First-principles data

* CaZnOS (P63mc): HSE06 with spin-orbit coupling where it matters, averaged at 300 K, over all directions HSE06 mean hole effective mass m_h* 1.02 m_e